First-principles data

r2SCAN predicts that Ti4MnIr5 (P4/mmm) has a volume per atom of 14.8 Å3/atom.